Computed values

formula, symmetry, theory, result
triclinic Li4FeSbTe2O12, P1, r2SCAN+U shifted to the HSE06 gap, refractive index at 589 nm at 33° to the c axis 2.03; 589 nm refractive index along an indicatrix axis inclined at 26° to a 2.04; index of refraction at 27° to the b-axis for a wavelength of 589 nm 2.06
orthorhombic CsTb2Ag3Se5, Cmcm, r2SCAN+rVV10, elastic stiffness constant C11 92.4 GPa; elastic stiffness constant C12 44.5 GPa; elastic stiffness constant C13 22.8 GPa; elastic stiffness constant C22 78.1 GPa; elastic stiffness constant C23 25.2 GPa; elastic stiffness constant C33 89.2 GPa